First-principles data

BeMnTe2 in Cm, monoclinic | DFT (r2SCAN) (remark: not the ground state) | cell volume 648.9 Å³ | number of formula units Z 6
SnPu2K2S6 in C2/m, monoclinic | r²SCAN+rVV10 | cell volume (22 atoms) 615.3 Å³ | volume per atom 27.97 Å³